Simulation summary

Compound & Symmetry & Case & Theory & Remark & Result \\
\hline
rhombohedral lanthanum iridium oxide (La$_{6}$IrO$_{12}$) & R-3, no. 148 & - & Boltzmann equation in r2SCAN & - & off-diagonal share of the lattice thermal conductivity at 300 K from r2SCAN Boltzmann transport 9.35 %; mean phonon Γ/ω at 300 K (r2SCAN BTE) 2.47 % \\
Pb5S3Te2 & R-3m & - & r2SCAN & - & cell parameter a 4.383 Å; lattice constant c 53.59 Å; density 7.754 g cm⁻³; average nearest-neighbor distance ⟨d$_{NN}$⟩ 3.076 Å; minimum interatomic distance 3.009 Å \\
CdHPO3 & R-3 & at 300 K & r2SCAN & - & median mean free path of heat carriers 27 nm; median velocity of the phonons responsible for heat conduction 2.4 km/s; median phonon lifetime (heat-carrying modes) 9.1 ps \\
PrBS3 & Pna21 & at 300 K & r2SCAN & - & lattice thermal conductivity 1.5 W/mK; lattice thermal conductivity without isotope scattering 1.5 W/mK; phonon thermal conductivity κ$_{ph}$ in grains of size 100 nm 1.1 W/mK; phononic thermal diffusivity 0.94 mm²/s; heat capacity at constant volume (C$_{v}$) 1.63 MJ/(m³ K); specific-heat-weighted anharmonic phonon linewidth in percent of frequency 2.5 \\
zinc-blende MgSe & F-43m, no. 216 & F substituting for Se, at the allowed chemical potentials that minimize its formation energy & r2SCAN+rVV10 with HSE06 band edges & - & formation energy for E$_{F}$ in the middle of the band gap 1.02 eV \\
Zn$_{0.8125}$Cd$_{0.0625}$Mg$_{0.125}$Te–GaSb heterointerface grown on GaSb(110) & - & - & HSE06+SOC & this method failed a lab check: barrier for electrons & conduction band offset ΔE$_{c}$ (positive if lower in Zn$_{0.8125}$Cd$_{0.0625}$Mg$_{0.125}$Te) -0.541 eV \\
Rb2NaTiF6 & Immm & - & r2SCAN+U & - & magnetic moment 0.10 μB/atom \\
monoclinic scandium indium aluminum nitride (Sc$_{2}$InAlN$_{4}$) & P2/m, no. 10 & - & PBEsol & - & volume per atom 10.8 Å³ per atom \\
cubic indium telluride (InTe) & Fm-3m, no. 225 & - & r2SCAN+rVV10 & - & In–Te nearest-neighbor distance 3.10 Å \\
tetragonal lead zirconium titanium oxide (Pb$_{4}$Zr$_{3}$TiO$_{12}$) & I4mm, no. 107 & (100) surface & r2SCAN & - & surface formation energy 0.90 J/m^2 \\
orthorhombic manganese arsenide (MnAs$_{2}$) & Pnnm, no. 58 & - & r2SCAN & - & plasma frequency 3.46 eV; RMS Fermi velocity 5.18 ×10⁵ m/s; ρ$_{0λ}$ product 22.4 ×10⁻¹⁶ Ω m²; lowest plasma frequency ω$_{p}$ 2.62 eV; largest principal value of ω$_{p}$ 4.45 eV; ρ × λ (best axis) 15.1 ×10⁻¹⁶ Ω m² \\
hexagonal V-Co-Pt compound VCo$_{4}$Pt & P6/mmm, no. 191 & - & r2SCAN & - & Fermi-level density of states 0.78 per eV per atom \\
monoclinic silver chromium oxide (AgCrO$_{2}$) & P2/c, no. 13 & at T = 600 K & r2SCAN+U & - & wavenumber below which modes carry 50% of the heat in a polycrystal with 100 nm grains 160 1/cm; wavenumber below which modes carry 90% of the heat in a polycrystal with 100 nm grains 331 1/cm \\
rhombohedral manganese platinum oxide (Mn$_{3}$PtO$_{8}$) & R-3m, no. 166 & - & r2SCAN+U+rVV10 & without LO-TO splitting & highest phonon wavenumber at q = 0 (without LO–TO splitting) 639 1/cm \\
Ruddlesden–Popper Ba$_{3}$Sn$_{2}$O$_{7}$ & - & - & r2SCAN & - & lattice thermal conductivity κ$_{a}$ at 300 K from r2SCAN BTE calculations 6.25 W/mK; b-axis lattice thermal conductivity at 300 K from the Boltzmann transport equation with r2SCAN 6.25 W/mK; c-axis lattice thermal conductivity at 300 K from the Boltzmann transport equation with r2SCAN 3.32 W/mK; thermal-conductivity-weighted median phonon mean free path at 300 K from r2SCAN BTE calculations 34.4 nm; Tr(κ$_{L}$)/3 of the isotopically pure material at 300 K (BTE, r2SCAN functional) 5.30 W/mK; relative weight of four-phonon processes in the scattering of heat-conducting phonons at 300 K (r2SCAN Boltzmann transport) 9.4 % \\
trigonal strontium antimonide (Sr$_{3}$Sb$_{2}$) & P-3m1, no. 164 & - & HSE06 & - & computed bandgap energy 0.97 eV \\
RuAl(110) on ZrO2(100) (polar orthorhombic hafnia structure) & - & - & r2SCAN+rVV10 & this method failed a lab check: a work of adhesion's change between two substrates & interfacial work of separation 1.74 J/m^2; min(W$_{sep}$, 2γ_metal) 1.74 J/m^2; equilibrium wetting angle θ$_{eq}$ 111 degrees \\
CuTiF6 & C2/c & - & r2SCAN+U & - & Ti quadrupolar coupling constant C$_{Q}$ (absolute value) 22.6 MHz; highest ν$_{NQR}$(Ti) 4.79 MHz \\
CaAgIrF6 & P-31c & - & r2SCAN & - & splitting of the top two valence bands 0.00 eV \\
tetragonal scandium iron nickel silicide (ScFeNiSi$_{2}$) & I-4m2, no. 119 & - & r2SCAN & - & Fermi-level density of states 0.58 per eV per atom \\
SrCa2Y6O12 & P-6 & - & r2SCAN & - & density 4.97 g cm⁻³; energy above the convex hull of competing phases 61 meV atom⁻¹; cohesive energy 6.69 eV atom⁻¹ \\
tetragonal sodium zinc gallium telluride (NaZn$_{2}$GaTe$_{4}$) & I-42m, no. 121 & - & r2SCAN+rVV10 & - & bulk modulus K 41 GPa \\
orthorhombic hafnium nickel phosphide (HfNiP) & Pnma, no. 62 & - & r2SCAN & - & occupation n_5d per Hf atom 3.4; normalized first moment of the occupied Hf 5d projected density of states about E$_{F}$ -3.45 eV; occupation n_3d per Ni atom 8.8; normalized first moment of the occupied Ni 3d projected density of states about E$_{F}$ -2.70 eV; occupation n_3p per P atom 3.8; normalized first moment of the occupied P 3p projected density of states about E$_{F}$ -5.43 eV \\
hexagonal potassium gold phosphide (K$_{5}$AuP$_{2}$) & P6$_{3}$/mmc, no. 194 & (10-11) surface, K-terminated, with K, K and KP beneath, from the bulk band edges & r2SCAN+rVV10 & - & E$_{vac}$ − E$_{CBM}$ 1.14 eV \\
tetragonal barium manganese zinc germanide (Ba$_{2}$Mn$_{3}$ZnGe$_{4}$) & P4/nmm, no. 129 & - & r2SCAN & - & volume per atom 21.9 Å³ per atom \\
triclinic C$_{5}$H$_{10}$N$_{3}$O$_{4}$P & P-1, no. 2 & - & HSE06 & - & computed direct gap E$_{g}$^dir 4.32 eV; computed E$_{g}$ (with SOC) 4.24 eV \\
NbFeP & Pnma & - & r2SCAN & - & interband ε$_{2}$ at 0.5 eV 34; interband ε$_{2}$ at 0.75 eV 26; interband ε$_{2}$ at 1 eV 36; interband ε$_{2}$ at 1.25 eV 40; interband ε$_{2}$ at 1.5 eV 40; interband ε$_{2}$ at 2 eV 31 \\
rhombohedral magnesium zinc selenide (Mg$_{4}$ZnSe$_{5}$) & R3m, no. 160 & - & r2SCAN and r2SCAN+rVV10 & signs depend on the cell's orientation & electrooptic constant r$_{22}$ -0.89 pm/V; electrooptic constant r$_{33}$ 0.56 pm/V; electrooptic constant r$_{13}$ -0.51 pm/V; electrooptic constant r$_{51}$ -0.36 pm/V \\
Sr3Rh4As4 & I-43m & - & r2SCAN & - & lightness (L*) 73; CIELAB a* 2; yellowness (b*) 6; chroma (C*$_{ab}$) 6 \\
monoclinic Sr$_{2}$SiSe$_{2}$S$_{2}$ & P2$_{1}$/m, no. 11 & - & r2SCAN+rVV10 shifted to the HSE06 gap & - & direct absorption onset at α = 1 μm⁻¹ 3.93 eV; computed optical absorption onset relative to E$_{g}$ 0.70 eV; direct absorption onset at α = 10 μm⁻¹ 4.30 eV; direct contribution to the absorption coefficient at 589 nm 0.00 per μm; limiting efficiency of a 0.5-micrometre-thick solar cell based on the direct absorption spectrum 0.4 % \\
Cd4BeS5 & I-4 & Cd vacancy, in the growth that favours it most & r2SCAN with HSE06 band edges & further charges may be stable & charge-state +4 formation energy (E$_{F}$ at the VB maximum) 0.76 eV; charge-state +3 formation energy (E$_{F}$ at the VB maximum) 0.86 eV; charge-state +2 formation energy (E$_{F}$ at the VB maximum) 0.86 eV; charge-state 0 formation energy (E$_{F}$ at the VB maximum) 2.33 eV; charge-state -1 formation energy (E$_{F}$ at the VB maximum) 3.29 eV; charge-state -2 formation energy (E$_{F}$ at the VB maximum) 4.56 eV \\
monoclinic Y-Ir compound Y$_{5}$Ir$_{2}$ & C2/c, no. 15 & - & r2SCAN & - & volume per atom 26.4 Å³ per atom \\